| Compound | Space group | Case | Theory | Remark | Result |
|---|---|---|---|---|---|
| B3 Ba6 Bi1 S12 | P21/c | at the r2SCAN+rVV10 geometry | PBE0 | - | calculated bandgap energy 4.2 eV |
| Cu1 In1 S1 Se2 Zr1 | Cmcm | - | HSE06 + spin-orbit coupling | - | intrinsic carrier concentration n_i at T = 600 K 2.4e+16 per cm³; intrinsic carrier concentration n_i at T = 900 K 7.3e+17 per cm³ |
| Ca2 Fe1 Ge2 | C2/m | - | DFT (r2SCAN) | - | largest local spin moment inside an integration sphere 2.84 Bohr magnetons |
| AlSbO4 (aluminum antimonate) | Cmmm | - | DFT (r2SCAN) | - | square root of the per-axis mean-square displacement (MSD) of Al at 298 K 0.057 Å; square root of the per-axis mean-square displacement (MSD) of Sb at 298 K 0.047 Å; square root of the per-axis mean-square displacement (MSD) of O at 298 K 0.065 Å |
| Cu1 In5 La1 Ni1 | Imm2 | - | DFT (r2SCAN) | - | Ni NQCC (absolute value) 1.39 MHz; highest Ni NQR frequency 0.709 MHz; electric field gradient (EFG) V_zz at copper nuclei 1.27 ×10²¹ V/m²; quadrupole asymmetry parameter for copper 0.07; Cu NQCC (absolute value) 6.75 MHz; highest Cu NQR frequency 3.38 MHz |
| Au3 Ba1 Ca1 | Cmcm | - | DFT (r2SCAN) | - | B_0 52 GPa |
| Al4 Cd1 O7 | C2/c | - | DFT (r2SCAN) | - | bulk modulus divided by modulus of rigidity 2.81; compressional wave velocity 7.39 km/s; v_t 3.63 km/s; Debye sound velocity v_D 4.08 km/s; Debye temp. 528 K; theoretical minimum κ_L 1.5 W m-1 K-1 |
| In3 Pt2 Sn1 Sr2 | Cm | - | DFT (r2SCAN) | - | interband contribution to ε_2 at 3 eV 11; interband contribution to ε_2 at 5 eV 4.9 |
| PN2H (phospham) | P212121 | n-type conduction | HSE06 + spin-orbit coupling | - | largest ratio of power factor to scattering time at 300 K 10 ×10¹⁰ W/(m K² s); largest ratio of power factor to scattering time at 600 K 28 ×10¹⁰ W/(m K² s); largest ratio of power factor to scattering time at 900 K 47 ×10¹⁰ W/(m K² s) |
| Sc6FeGa2 | P-62m | - | DFT (r2SCAN) | - | d ln M/d ln V 0.94; hydrostatic bulk modulus 73.0 GPa |
| Rb2ZrF6 (rubidium hexafluorozirconate) | P-3m1 | Rb 3d XPS peak, reference: rubidium, in space group 229 | DFT (r2SCAN) | - | binding energy below the valence band edge 106.50 eV; core-level shift -5.50 eV; initial-state CLS -7.45 eV; BE shift due to core-hole screening 1.95 eV |
| Nb (110) contact to monolayer GaS | - | - | r2SCAN+rVV10 | the sheet didn't stay whole | work of adhesion W_adh for rigid separation 5.616 J/m²; interlayer distance 1.797 Å; work function Φ of the contact 4.700 eV; change in E_vac after adding the 2D layer 0.410 eV |